Calculated properties

Formula & Space group & Case & Functional & Magnetization M [μ_B/atom] \\
\hline
Mn2YGeSi & I4mm, #107 & - & DFT (r2SCAN) & 0.87 \\
Ni(NO3)3 & Ima2 & - & r2SCAN+U & 0.08 \\
VI2 & Pnnm, #58 & - & r2SCAN+U+rVV10 & 1.00 \\
Ga2Ti2Y & I4/mmm, #139 & (100) surface plane, 4.0 Å thick layer & DFT (r2SCAN) & 0.64 \\
ScZr3B & Pm-3m & - & DFT (r2SCAN) & 0.00 \\
VSn2TaSe8 & P2/m & - & vdW-DF-cx & 0.08 \\
Sc3P2 & Pnma, #62 & - & r2SCAN+rVV10 & 0.00 \\
IrCuAgO4 & Imma, #74 & - & r2SCAN+U & 0.14 \\